compound	space group	functional	magnetic moment [μB per formula unit]
rhombohedral Pb$_{2}$Te$_{4}$Tl	R-3m	r2SCAN+rVV10	0.00
orthorhombic CCl$_{3}$N	Cmc2$_{1}$	r2SCAN+D4	0.00
Sr4N2Te	P2/m	r2SCAN+rVV10	0.00
orthorhombic B$_{2}$O$_{6}$RbSb	Pmn2$_{1}$	DFT (r2SCAN)	0.00